Calculated properties

Crystal & Space group & Functional & Result \\
\hline
Ca5S4Se & No. 12 & SevenNet-l3i5 (machine-learned potential) & volume of the unit cell (20 atoms) 479.8 Å³; volume per atom 23.99 Å³ \\
RuSi & P4/nmm & r²SCAN & volume of the unit cell (Z = 2) 52.74 Å³ \\
TaRu2Pt intermetallic & No. 123 & r²SCAN & volume of the unit cell (4 atoms) 59.00 Å³; volume per atom 14.75 Å³ \\
ScGaInAlO6 & No. 8 & PET-MAD-S 1.6 (machine-learned potential) & volume of the unit cell 235.8 Å³; number of atoms in the cell 20 \\
RhCu3 intermetallic & No. 139 & optB88-vdW & volume of the unit cell 100.7 Å³; number of atoms in the cell 8 \\
KLaZr2O6 (potassium lanthanum zirconium oxide) & No. 123 & MACE-MPA-0 (machine-learned potential) & volume of the unit cell 145.5 Å³; number of formula units Z 1 \\
Ta6O13(TeO3)2 & No. 176 & r2SCAN+rVV10 & volume of the unit cell 691.2 Å³; number of atoms in the cell 54 \\
Mg4HfTiS8 (magnesium hafnium titanium sulfide) & No. 17 & MS2 & volume of the unit cell 579.0 Å³; number of formula units Z 2 \\
Mg2Cd2HgTe5 & C2 & PET-OMat-S+D3(BJ) (machine-learned potential) & volume of the unit cell 681.0 Å³; number of formula units Z 2 \\
Ag2SnSTe2 & No. 36 & optPBE-vdW & volume of the unit cell 754.1 Å³; number of formula units Z 4 \\
Pd5Au & P4/mmm & HSE06 & volume of the unit cell (Z = 1) 92.12 Å³; volume per atom 15.35 Å³ \\
Cu2B2TeS3 & No. 5 & r²SCAN & volume of the unit cell 252.3 Å³; number of formula units Z 2; volume per atom 15.77 Å³ \\
TbFeGa4 & Cmcm & PBE & volume of the unit cell 419.3 Å³; number of atoms in the cell 24 \\
Hf2ZrGe3N8 & No. 1 & PBEsol & volume of the unit cell (14 atoms) 173.8 Å³ \\
B2Al2AsSb3 & No. 42 & BEEF-vdW & volume of the unit cell 729.1 Å³; number of formula units Z 4 \\
SiGe & Iba2 & PET-MAD-S 1.6 (machine-learned potential) & volume of the unit cell 313.9 Å³; number of atoms in the cell 16 \\
K2NaMoF6 & Fm-3m & PBE & volume of the unit cell (40 atoms) 645.4 Å³ \\
ZnSiN2 & No. 160 & MS1 & volume of the unit cell (hexagonal axes) 126.3 Å³; number of atoms in the cell 12 \\
TiMo2Si6 (titanium molybdenum silicide) & No. 21 & LDA & volume of the unit cell 237.8 Å³; number of atoms in the cell 18 \\
Hg2STe & No. 26 & SevenNet-l3i5 (machine-learned potential) & volume of the unit cell 253.1 Å³; number of formula units Z 2 \\
YHO2 & P21/m & PBEsol & volume of the unit cell (8 atoms) 86.47 Å³ \\
ZnInAsSe & No. 31 & r²SCAN & volume of the unit cell 205.0 Å³; number of formula units Z 2 \\
CaPdAs (calcium palladium arsenide) & No. 109 & PBEsol & volume of the unit cell (Z = 4) 250.4 Å³ \\
BaPb & Cmcm & r²SCAN & volume of the unit cell 334.0 Å³; number of atoms in the cell 8; volume per atom 41.75 Å³ \\
ZrCr3N4 (zirconium chromium nitride) & No. 65 & PBE & volume of the unit cell 157.8 Å³; number of atoms in the cell 16 \\
tetradymite-type Sb2Te2S & - & r²SCAN & volume of the unit cell (hexagonal axes, 15 atoms) 468.0 Å³ \\
Tl2SrHgBr6 (thallium strontium mercury bromide) & No. 146 & r2SCAN+rVV10 & volume of the unit cell (hexagonal axes) 1046 Å³; number of formula units Z 3; volume per atom 34.85 Å³ \\
CrTaO4 (chromium tantalum oxide) & No. 60 & r²SCAN & volume of the unit cell 253.2 Å³; number of formula units Z 4 \\
Sc3InS6 (scandium indium sulfide) & No. 146 & r²SCAN & volume of the unit cell (hexagonal axes) 644.1 Å³; number of atoms in the cell 30 \\
V2Ni8AlGa & P-1 & r²SCAN & volume of the unit cell (12 atoms) 134.6 Å³; volume per atom 11.22 Å³ \\
LaAgOTe & No. 156 & PBEsol & volume of the unit cell 100.4 Å³; number of atoms in the cell 4 \\
FePtNi6 & Cmcm & EAM (force field) & volume of the unit cell (32 atoms) 356.0 Å³; volume per atom 11.13 Å³ \\